Computed values

C23H11F5Te2S2 (P-1) by rVV10 → G_VRH 4.55 GPa, Young's modulus (Voigt–Reuss–Hill average) 12.18 GPa, polycrystalline Poisson's ratio ν (Hill average) 0.339
LaAgF4 (P4/mmm, #123) by hybrid DFT (HSE06) → calculated direct band gap 4.83 eV, bandgap calculated with spin–orbit coupling (SOC) 4.68 eV, calculated smallest same-k valence-to-conduction gap with SOC 4.68 eV
KNaMg2Si4O10F2 (C2/m, #12) by DFT (r2SCAN) → BTE-calculated LTC along the a axis at 300 K using r2SCAN 11.44 W m-1 K-1, lattice thermal cond. κ_latt ∥ b (T = 300 K, r2SCAN, Boltzmann eq.) 11.50 W m-1 K-1, c-axis lattice thermal conductivity at 300 K from the Boltzmann transport equation with r2SCAN 1.32 W m-1 K-1, phonon MFP at 50% of cumulative κ_L at 300 K from the Boltzmann transport equation with r2SCAN 9.7 nm, mean κ_lat at 300 K with no phonon–isotope scattering (r2SCAN phonon BTE) 8.00 W m-1 K-1, four-phonon scattering rate of heat-carrying phonons normalized to their total rate at 300 K (Boltzmann equation, r2SCAN functional) 16.1 %
SrNiReO6 (C2) by hybrid DFT (HSE06) → calculated direct band gap 2.79 eV, bandgap calculated with spin–orbit coupling (SOC) 2.61 eV
V2CAs MAX phase by optB86b-vdW → formation energy per atom -0.61 eV per atom
Ta2PtSe7 in bilayer form by r²SCAN+rVV10 (remark: this method failed a lab check: work of separation) → interlayer separation energy 0.342 J/m2
HfSiO4 (I4_1/amd, #141), H interstitial defect paired with F at the O position (H_{i}–F_{O}) by hybrid DFT (HSE06) (remark: the host may rearrange around F_O–H_i(-2); some electrons of F_O–H_i(-4) may be the host's own) → (−2/−4) CTL above the VBM 6.90 eV, (−2/−4) CTL below the CBM 0.34 eV
Ba2CuMgMo2F14 (C2/c, #15) by r²SCAN+U → formation energy per atom -3.23 eV per atom